Simulation summary

With HSE06, we obtain for W2K2O7 (No. 14) an electronic dielectric constant of 3.60, a refractive index of 1.90, a birefringence Δn of 0.227, an electronic zero-frequency reflectivity R(0) of 0.096 and a high-frequency polarizability α∞ of 17.8 Å³ per formula unit.
With HSE06, we obtain for Y4Ba3O9 (No. 155) an electronic dielectric constant of 3.68, a refractive index of 1.92, a birefringence Δn of 0.018, an electronic zero-frequency reflectivity R(0) of 0.099 and a high-frequency polarizability α∞ of 30.7 Å³ per formula unit.
Calculations on ZnInGaTe2Se2 (C2) with HSE06 yield an electronic dielectric constant of 7.39, a refractive index of 2.72, a birefringence Δn of 0.045, an electronic zero-frequency reflectivity R(0) of 0.214 and a high-frequency polarizability α∞ of 32.7 Å³ per formula unit.
Calculations on TaMg2N3 (No. 36) with HSE06 yield an electronic dielectric constant of 4.73, a refractive index of 2.18, a birefringence Δn of 0.073, an electronic zero-frequency reflectivity R(0) of 0.137 and a high-frequency polarizability α∞ of 10.5 Å³ per formula unit.
Calculations on CdCu2GeSe2S2 (No. 5) with r2SCAN yield an electronic dielectric constant of 9.71, an ionic part of the relative permittivity of 2.81, a refractive index of 3.12, a birefringence Δn of 0.175, an electronic zero-frequency reflectivity R(0) of 0.264 and a high-frequency polarizability α∞ of 30.3 Å³ per formula unit.
With HSE06, we obtain for Bi3Te4O10Cl5 (No. 12) an electronic dielectric constant of 4.84, a refractive index of 2.20, a birefringence Δn of 0.204, an electronic zero-frequency reflectivity R(0) of 0.141 and a high-frequency polarizability α∞ of 54.4 Å³ per formula unit.
With r2SCAN and HSE06, we obtain for GdK2F5 (No. 62) an electronic dielectric constant of 2.08, an ionic part of the relative permittivity of 4.47, a refractive index of 1.44, a birefringence Δn of 0.015, an electronic zero-frequency reflectivity R(0) of 0.033 and a high-frequency polarizability α∞ of 8.25 Å³ per formula unit.
With HSE06, we obtain for Na3Sn2ClF6 (R-3c) an electronic dielectric constant of 2.78, a refractive index of 1.67, a birefringence Δn of 0.172, an electronic zero-frequency reflectivity R(0) of 0.062 and a high-frequency polarizability α∞ of 18.0 Å³ per formula unit.
With r2SCAN, we obtain for SmKP4O12 (No. 15) an electronic dielectric constant of 2.59, a refractive index of 1.61, a birefringence Δn of 0.010, an electronic zero-frequency reflectivity R(0) of 0.055, a high-frequency polarizability α∞ of 19.9 Å³ per formula unit and a highest longitudinal-optic (LO) polar mode frequency of 1353 cm^-1.
With r2SCAN, we obtain for SnZrGe2O7 (No. 5) (remark: has imaginary modes) an electronic dielectric constant of 4.21, a refractive index of 2.05, a birefringence Δn of 0.106, an electronic zero-frequency reflectivity R(0) of 0.119, a high-frequency polarizability α∞ of 18.6 Å³ per formula unit and a highest longitudinal-optic (LO) polar mode frequency of 912 cm^-1.
With HSE06, on the structure from r2SCAN+U, we obtain for Zr2Fe2Ca3SiO12 (No. 142) an electronic dielectric constant of 3.75.
Calculations on YScB2O6 (No. 148) with HSE06 yield an electronic dielectric constant of 3.22, a refractive index of 1.79, a birefringence Δn of 0.084, an electronic zero-frequency reflectivity R(0) of 0.081 and a high-frequency polarizability α∞ of 11.1 Å³ per formula unit.